Computed values

With r2SCAN+rVV10, we obtain for NaTlTe2 in I4/mcm a total spin moment of 0.00 μB per formula unit.